DFT results

| compound | symmetry | system | functional | remark | result |
|---|---|---|---|---|---|
| Ge5 S1 Te4 | No. 44 | conduction-band electrons | r²SCAN + SOC | The undoped crystal's own electrons and holes change the coefficient by 10 μV/K or more up to 10¹⁹ per cm³ at 600 K and up to 10²⁰ at 900 K, and the second set's often at heavier doping and lower temperature too. Those values, of which some even have their sign reversed, hang on the gap, and on giving electrons and holes the same relaxation time. r2SCAN usually makes a gap too narrow. HSE06 gives these bands a gap of 0.47 eV | highest power factor normalised by the relaxation time at 300 K with a Seebeck coefficient of magnitude no less than 100 microvolts per K 9.5 ×10¹⁰ W/(m K² s) |
| Ga1 Mg4 Pt2 Sn1 | No. 187 | under uniaxial strain of +0.5% in the [1-100] direction | SevenNet-0 (machine-learned potential) | - | volume 19.0 Å^3/atom |
| Ba2YO3F | P4/nmm | electrons | HSE06 + SOC | - | absolute Seebeck coefficient S(T = 600 K) at doping level N = 1e+18 cm⁻³ -547 uV/K; absolute Seebeck coefficient S(T = 600 K) at doping level N = 1e+19 cm⁻³ -350 uV/K; absolute Seebeck coefficient S(T = 600 K) at doping level N = 1e+20 cm⁻³ -159 uV/K; absolute Seebeck coefficient S(T = 600 K) at doping level N = 1e+21 cm⁻³ -42 uV/K |
| VPt2S6 | P-3m1 | - | HSEsol | - | theoretical energy band gap 0.00 eV |